Calculated properties

We ran r²SCAN+rVV10 on Li2TlInTe4 in I-4 and found that its electron band mass is 0.47 m₀.

We ran r2SCAN on Li₂PdAg₂ in R-3m, No. 166 and found that its ρ(300 K) for 8 nm × 8 nm wire from r2SCAN is 7.0 uOhm cm.

We ran r2SCAN on Sr₂CaMgCu₄Sb₄ in C2/m, No. 12 and found that its ΔHf is -0.7 eV per atom.

We ran r²SCAN+rVV10 with HSE06 band edges on the cubic PbTe (100)/cubic NaF (100) interface and found that its VBO (PbTe relative to NaF) is 4.55 eV and its CBO (PbTe relative to NaF) is -3.90 eV.

When Ta₂VO₆ in C2/m, No. 12 is calculated with r²SCAN+U, the b-axis hole effective mass is 8.0 m₀.

When LaAu5Al2 in Immm is calculated with r2SCAN, the n(Al 3p) per atom summed over filled states is 2.4 and the barycentre of the filled part of the Al 3p band referenced to the Fermi energy is -3.60 eV.

We ran r²SCAN+rVV10 on glassy lanthanum yttrium oxide (Y/(La+Y) = 0.39) (remark: a learned potential made the glass) and found that its density is 5.75 g/cm3.

When H at an interstitial site (Hᵢ) in β-silicon triboride (in the growth environment that most promotes this defect) is calculated with r²SCAN with HSE06 band edges (remark: further charges may be stable), the defect formation energy at the valence band maximum (q = +1) is 0.32 eV, the defect formation energy at the valence band maximum (q = 0) is 2.00 eV and the defect formation energy at the valence band maximum (q = -1) is 3.66 eV.